- thorium ruthenium silicide (ThRu3Si2) (P6/mmm, no. 191): r2SCAN conventional cell volume (Z = 1) 98.16 Å³
- ordered Ta0.5Nb1.5Au (Amm2, no. 38): r2SCAN unit cell volume 211.2 Å³, number of atoms in the cell 12, volume per atom 17.60 Å³
- Cs2TiO3 (Cmce): r2SCAN cell volume V 1089 Å³, number of formula units Z 8
- barium scandium chloride (Ba2ScCl7) (P42/m, no. 84): r2SCAN unit cell volume (Z = 2) 622.6 Å³
- C40 TiSi2 (P6222, no. 180): r2SCAN conventional cell volume 125.8 Å³, number of formula units Z 3
- Mg2HgS2Te (P3m1, no. 156): r2SCAN unit cell volume (12 atoms) 322.9 Å³, volume per atom 26.91 Å³
- praseodymium mercury telluride (PrHg3Te) (Cmcm, no. 63): r2SCAN volume of the unit cell 1126 Å³, number of formula units Z 8
- Mg-Al-Ga compound MgAl2Ga (I-4m2, no. 119): PBEsol volume of the conventional unit cell (Z = 2) 139.5 Å³
- Hf-Ti-Nb-Mn compound HfTiNbMn3 (I4/mmm, no. 139): PBEsol cell volume 335.5 Å³, number of formula units Z 4, volume per atom 13.98 Å³
- InTaSe4 (Cmmm): PBEsol conventional cell volume 304.6 Å³, number of formula units Z 2
- Co2HfWO8 (Amm2): PBE (remark: not the ground state) volume of the unit cell (24 atoms) 335.8 Å³, volume per atom 13.99 Å³
- RhMn3Se8 (P-3m1): rVV10 volume of the unit cell 250.9 Å³, number of formula units Z 1
- cesium lanthanum zinc chloride (CsLaZn2Cl8) (R-3, no. 148): r2SCAN+rVV10 unit cell volume (hexagonal axes) 1012 Å³, number of atoms in the cell 36, volume per atom 28.12 Å³
- α-AuTi: rev-vdW-DF2 unit cell volume (4 atoms) 67.21 Å³, volume per atom 16.80 Å³
- hafnium niobium boride (HfNb2B4) (Immm, no. 71): PET-OMAD-S (machine-learned potential) unit-cell volume (Z = 2) 148.1 Å³
- Sc2Se (P-3m1): rev-vdW-DF2 cell volume V 200.0 Å³, number of atoms in the cell 9